{"formula": "Sn2OF5", "sg": "C2/m", "xc": "r2SCAN with independent particles and HSE06's gap", "Abbe number Vd": 24.4, "variation of the optical absorption onset with polarisation [eV]": 0.45, "ε∞ (IPA)": 2.80, "maximum theoretical power conversion efficiency (PCE) of a solar absorber layer 500 nm thick [%]": 0.0, "optical absorption coefficient α at 589 nm [per μm]": 0.00}
{"formula": "Ba4ZrO6", "sg": "R-3c", "xc": "r2SCAN with independent particles and HSE06's gap", "Abbe number Vd": 32.8, "variation of the optical absorption onset with polarisation [eV]": 0.01, "ε∞ (IPA)": 3.88, "maximum theoretical power conversion efficiency (PCE) of a solar absorber layer 500 nm thick [%]": 0.0, "optical absorption coefficient α at 589 nm [per μm]": 0.00}
{"formula": "La2Ti2SiO9", "sg": "C2/m", "xc": "r2SCAN with independent particles and HSE06's gap", "Abbe number Vd": 29.5, "variation of the optical absorption onset with polarisation [eV]": 0.17, "ε∞ (IPA)": 4.23, "maximum theoretical power conversion efficiency (PCE) of a solar absorber layer 500 nm thick [%]": 0.0, "optical absorption coefficient α at 589 nm [per μm]": 0.00}